Simulation summary

* α-alane (AlH3), (11-20) slab, 6.6 Å film: DFT-PBE E_vac − E_CBM 4.0 eV
* (110) CsKS surface (space group F-43m), 10.9 Å film: DFT-r2SCAN E_vac − E_CBM 1.0 eV